DFT results

Task: estimate the r2SCAN result for ordered Mg₀.₈Zn₀.₂Se₀.₂Te₀.₈ (No. 8).
Answer: unit cell volume (20 atoms) 622.7 Å³